compound & symmetry & functional & remark & result \\
\hline
NaLi$_2$BiBr$_6$ & R$\bar{3}$ & B1WC & - & cell volume V (hexagonal axes, Z = 3) 870.6 Å³; volume per atom 29.02 Å³ \\
VNbO$_4$ & Pbcn & r²SCAN & - & cell volume V (24 atoms) 257.1 Å³ \\
GaScN$_2$ & P3m1 & LDA & - & cell volume V 50.03 Å³; number of formula units Z 1 \\
CaPd$_2$Ge$_2$ & I4/mmm & r2SCAN-L & - & cell volume V 189.6 Å³; number of atoms in the cell 10 \\
MgLaPt$_2$Zn$_2$ & P$\bar{3}$m1 & PBEsol & - & cell volume V (6 atoms) 112.6 Å³ \\
Ge7S2SeTe4 & R3m & r²SCAN & - & cell volume V (hexagonal axes) 1064 Å³; number of atoms in the cell 42 \\
BaCu$_2$O$_2$ & I4$_1$/amd & r²SCAN & - & cell volume V 329.4 Å³; number of atoms in the cell 20; volume per atom 16.47 Å³ \\
NaCl-type SnS & - & r²SCAN & - & cell volume V (Z = 4) 195.7 Å³ \\
Sb$_2$Ge$_3$O$_9$ & P6$_3$/m & r2SCAN+D3(BJ) & - & cell volume V (Z = 2) 413.1 Å³ \\
NaAgB$_2$Se$_4$ & I422 & PET-OMat-S (machine-learned potential) & - & cell volume V 309.2 Å³; number of formula units Z 2 \\
YNbO4 & P-4m2 & PBE & - & cell volume V (Z = 1) 70.20 Å³ \\
CaIr2Si2 & Pnma & r²SCAN & - & cell volume V 363.6 Å³; number of atoms in the cell 20 \\
CaMgAg2 & C2/m & HSE06 & - & cell volume V (Z = 2) 189.2 Å³ \\
K$_6$Mn$_2$O$_7$ & P2$_1$/c & PBE+U & - & cell volume V 572.7 Å³; number of formula units Z 2 \\
CuPt-ordered InGaSb2 & R3m & PBE & - & cell volume V (hexagonal axes, 12 atoms) 405.1 Å³ \\
BeZn$_2$SeTe$_2$ & Imm2 & r²SCAN & - & cell volume V (Z = 2) 293.6 Å³ \\
AlAs & - & PBEsol+D3 & - & cell volume V 180.9 Å³; number of atoms in the cell 8 \\
Bi$_2$SeTe$_2$ & R3m & rev-vdW-DF2 & - & cell volume V (hexagonal axes, Z = 3) 489.7 Å³; volume per atom 32.64 Å³ \\
Ba$_5$RhIn & C2/c & r²SCAN & - & cell volume V (Z = 4) 1350 Å³ \\
AgZn$_2$AlO$_4$ & I$\bar{4}$2m & r²SCAN & - & cell volume V 193.8 Å³; number of atoms in the cell 16 \\
Cs$_3$RhF$_6$ & R$\bar{3}$ & r²SCAN & - & cell volume V (hexagonal axes) 639.7 Å³; number of formula units Z 3 \\
NbV2C2 & R-3m & PET-OMAD-S (machine-learned potential) & - & cell volume V (hexagonal axes, Z = 3) 163.1 Å³ \\
RbLiSc$_2$S$_4$ & R$\bar{3}$m & r2SCAN+rVV10 & - & cell volume V (hexagonal axes, 24 atoms) 497.8 Å³; volume per atom 20.74 Å³ \\
WFe$_{42}$Si$_{13}$As$_2$ & I4mm & r²SCAN & - & cell volume V (116 atoms) 1329 Å³ \\
BaMg2P2O8 & P-3 & PET-MAD-S 1.6 (machine-learned potential) & - & cell volume V (Z = 1) 198.6 Å³; volume per atom 15.28 Å³ \\
RuCo2PtSi8 & P2/m & PBEsol & - & cell volume V (12 atoms) 166.4 Å³; volume per atom 13.87 Å³ \\
BaRhSbF & P4/nmm & PET-MAD-S 1.6 (machine-learned potential) & - & cell volume V (Z = 2) 183.1 Å³ \\
TcRu3 & P63/mmc & r²SCAN & - & cell volume V 109.1 Å³; number of formula units Z 2 \\
BaSeF & C2/m & r2SCAN+rVV10 & - & cell volume V 289.3 Å³; number of formula units Z 4 \\
Ni$_2$AgSn & Amm2 & SevenNet-0 (machine-learned potential) & doubtful: it relaxed to a cell whose proportions differ from the given one's by over 8% & cell volume V (16 atoms) 244.0 Å³; volume per atom 15.25 Å³ \\
TaNb$_3$C$_2$N$_2$ & Pm & MACE-MPA-0 (machine-learned potential) & - & cell volume V 90.65 Å³; number of formula units Z 1 \\
TiWN$_2$ & P4/mmm & SevenNet-l3i5 (machine-learned potential) & - & cell volume V (4 atoms) 39.90 Å³; volume per atom 9.975 Å³ \\